DFT results

Formula & Symmetry & Theory & Result \\
\hline
La$_{2}$Pd$_{2}$Sb & P4/mbm, No. 127 & r2SCAN meta-GGA & field gradient Vzz (La) -4.77 ×10²¹ V/m²; field gradient's asymmetry (La) 0.32; quadrupole coupling size (La) 23.8 MHz; highest NQR line (La) 5.04 MHz; field gradient Vzz (Pd) 13.2 ×10²¹ V/m²; field gradient's asymmetry (Pd) 0.22 \\
Ca$_{3}$PdZn$_{8}$ & R$\bar{3}$m, No. 166 & r2SCAN meta-GGA & field gradient Vzz (Pd) -5.52 ×10²¹ V/m²; field gradient's asymmetry (Pd) 0.00; quadrupole coupling size (Pd) 88.1 MHz; highest NQR line (Pd) 26.4 MHz \\